{"compound": "lithium copper gallium selenide LiCuGa2Se4", "space_group": "I-42m, No. 121", "system": "on the lattice of LiCuAl2Se4", "method": "sX-LDA", "theoretical smallest direct gap [eV]": 1.770}